{"compound": "Mg0.25Zn0.75O/ZnO on Mg0.25Zn0.75O(0001)", "method": "HSE06+SOC", "remark": "this method failed a lab check: barrier for holes", "hole barrier from the first layer into the second [eV]": -0.203}
{"compound": "tetragonal Ga4Ni3MnY2", "space_group": "P-4m2", "method": "DFT (r2SCAN)", "bulk modulus [GPa]": 109}
{"compound": "monoclinic Pd2Pt3Fe2", "space_group": "C2/m", "system": "lattice parameters set to Fe2Pt3Ni2 values", "method": "DFT (r2SCAN)", "net moment [μB/atom]": 1.12}
{"compound": "tetragonal ZrHfCa3O7", "space_group": "I4mm", "method": "WC", "mean electron mass [m_e]": 0.52}